According to DFT-r2SCAN, Hf5CrSb2 [#140] has a width of the hyperbolic range of photon energy of 0.00 eV, a chroma C* of 2, a lightness L* of 75, a redness a* of 2, a yellowness b* of 0.0 and a least plasma energy over polarisations of 1.57 eV.
According to DFT-r2SCAN, Zr5S7 [#2] has a width of the hyperbolic range of photon energy of 0.00 eV, a chroma C* of 46, a lightness L* of 75, a redness a* of 3, a yellowness b* of 46 and a least plasma energy over polarisations of 1.17 eV.